{"compound": "Mg6SeS5", "space_group": "C2/m", "method": "r2SCAN", "Fröhlich coupling constant α_h": 2.5, "Frohlich parameter (electron)": 1.3}
{"compound": "Al2SiO5", "space_group": "Pnnm", "method": "r2SCAN", "Fröhlich coupling constant α_h": 5.5, "Frohlich parameter (electron)": 1.9}
{"compound": "WSeS (tungsten sulfoselenide)", "space_group": "P-3m1", "method": "r2SCAN", "Fröhlich coupling constant α_h": 0.014, "Frohlich parameter (electron)": 0.012}
{"compound": "HfTi3O8", "space_group": "P-1", "method": "r2SCAN", "Fröhlich coupling constant α_h": 2.7, "Frohlich parameter (electron)": 5.5}
{"compound": "HfGeO4", "space_group": "I41/a", "method": "r2SCAN", "Fröhlich coupling constant α_h": 4.7, "Frohlich parameter (electron)": 2.2}
{"compound": "MgCd3Te4", "space_group": "I-42m", "method": "r2SCAN", "Fröhlich coupling constant α_h": 0.91, "Frohlich parameter (electron)": 0.40}